DFT results

SnPb$_3$Te$_4$ [#221] was studied in LDA, where its unit cell volume equals 254.3 Å³ and its number of formula units Z equals 1.

VNbCN [#25] was studied in MACE-MPA-0 (machine-learned potential), where its unit-cell volume equals 40.86 Å³ and its number of formula units Z equals 1.

MgZr3N4 [I4/mmm] was studied in r2SCAN, where its volume of the conventional unit cell (16 atoms) equals 186.7 Å³.

Within r2SCAN+rVV10, Ag$_2$PbMgSe$_4$ [#82] is found to have a cell volume of 443.5 Å³, a number of atoms in the cell of 16 and a volume per atom of 27.72 Å³.

orthorhombic magnesium germanium nitride [#33] was studied in PBE+D3, where its cell volume (Z = 4) equals 194.0 Å³.

1T-VTe2 [P-3m1] was studied in r2SCAN+rVV10, where its unit cell volume equals 78.09 Å³ and its number of atoms in the cell equals 3.

Within r2SCAN, AgHgVO$_4$ [#5] is found to have a unit cell volume of 397.3 Å³ and a number of formula units Z of 4.

Ba$_4$Y$_2$ScInSe$_{10}$ [#8] was studied in r2SCAN, where its unit-cell volume (Z = 2) equals 1076 Å³.

Within r2SCAN, AuAlTe$_2$ [#122] is found to have a unit cell volume of 480.2 Å³ and a number of formula units Z of 4.

Within PBE+U, LiAgNiF$_4$ [#91] is found to have a conventional cell volume of 369.6 Å³, a number of formula units Z of 4 and a volume per atom of 13.20 Å³.

Within r2SCAN0, skutterudite CeFe₄P₁₂ is found to have a cell volume (34 atoms) of 463.1 Å³.

Within r2SCAN, La$_4$Y$_2$O$_9$ [#12] is found to have a cell volume of 461.7 Å³, a number of atoms in the cell of 30 and a volume per atom of 15.39 Å³.

Within r2SCAN, LaRh$_2$Ge$_2$ [#139] is found to have a unit cell volume of 187.0 Å³ and a number of atoms in the cell of 10.

Within Stillinger-Weber (force field), Hg₄SSeTe₂ [P3m1] is found to have a volume of the unit cell of 239.3 Å³ and a number of formula units Z of 1.

ScAuOSe [#67] was studied in MACE-MPA-0 (machine-learned potential), where its cell volume (Z = 4) equals 278.2 Å³.

C$_{13}$H$_8$Cl$_2$O [#15] was studied in r2SCAN+rVV10, where its unit cell volume (Z = 4) equals 1040 Å³ and its volume per atom equals 10.83 Å³.

NaLiY$_2$Te$_4$ [#8] was studied in LDA, where its unit cell volume equals 447.7 Å³ and its number of atoms in the cell equals 16.

K2AuI [I41/amd] was studied in r2SCAN+rVV10, where its conventional cell volume (Z = 4) equals 632.5 Å³.

Within PBEsol, CaYRh$_4$ [#216] is found to have a conventional cell volume (Z = 4) of 412.5 Å³.

IrGa$_2$Al$_6$ [#189] was studied in WC, where its unit-cell volume (9 atoms) equals 149.6 Å³ and its volume per atom equals 16.63 Å³.

tungsten mononitride (WN) [#186] was studied in PBEsol, where its unit cell volume equals 46.19 Å³ and its number of atoms in the cell equals 4.

Within PBEsol, Ti$_2$Ta$_2$CoRu$_3$Al$_8$ [#42] is found to have a volume of the unit cell (64 atoms) of 979.0 Å³.

Nd2MgSnO6 [P21/c] was studied in HSE06, where its unit cell volume equals 252.2 Å³ and its number of formula units Z equals 2.

Within rev-vdW-DF2, chromium disulfide (CrS$_2$) [#122] (remark: doubtful: the cells may be in different spin or electronic states, so their differences needn't come from the stated change) is found to have a conventional cell volume (12 atoms) of 255.1 Å³.